Calculated properties

At the r2SCAN+rVV10 level, CsBaUSe4 (Cmcm) shows an occupied U 5f band center relative to the valence band maximum of -0.92 eV, a n(Se 4p) per atom summed over filled states of 4.7 and an occupied Se 4p band center relative to the valence band maximum of -1.77 eV.
At the r2SCAN+rVV10 level, CaCl$_5$KTl$_2$ (#36) shows an occupied Cl 3p band center relative to the valence band maximum of -1.81 eV.
At the r2SCAN+rVV10 level, K4VP2S9 (Pna21) shows an occupied S 3p band center relative to the valence band maximum of -2.28 eV.
According to r2SCAN+rVV10, AcKSeTe (#160) has an occupied Te 5s band center relative to the valence band maximum of -9.28 eV, a n(Te 5p) per atom summed over filled states of 4.7, an occupied Te 5p band center relative to the valence band maximum of -0.87 eV, a n(Se 4p) per atom summed over filled states of 4.8 and an occupied Se 4p band center relative to the valence band maximum of -1.48 eV.
According to r2SCAN+rVV10, AgCl$_8$Hg$_2$Tl (#2) has an occupied Hg 5d band center relative to the valence band maximum of -6.39 eV, a n(Cl 3p) per atom summed over filled states of 5.5 and an occupied Cl 3p band center relative to the valence band maximum of -2.77 eV.
At the r2SCAN+rVV10 level, As$_2$K$_2$Si (#72) shows an occupied As 4p band center relative to the valence band maximum of -2.15 eV.
According to r2SCAN+rVV10, BaKPSe$_4$ (#62) has an occupied Se 4p band center relative to the valence band maximum of -2.05 eV.
At the r2SCAN+rVV10 level, GaSb2Te2Cl4 (P-1) shows an occupied Sb 5p band center relative to the valence band maximum of -3.25 eV, a n(Te 5s) per atom summed over filled states of 1.9, an occupied Te 5s band center relative to the valence band maximum of -11.12 eV, a n(Te 5p) per atom summed over filled states of 4.1, an occupied Te 5p band center relative to the valence band maximum of -2.69 eV and a n(Cl 3p) per atom summed over filled states of 5.4.